Simulation summary

r2SCAN+rVV10 with HSE06 band edges predicts that the orthorhombic Ca2SiO4(100)/orthorhombic CaCl2(010) heterojunction has a valence band offset of Ca2SiO4 with respect to CaCl2 of 0.878 eV and a conduction band offset of Ca2SiO4 with respect to CaCl2 of -0.237 eV.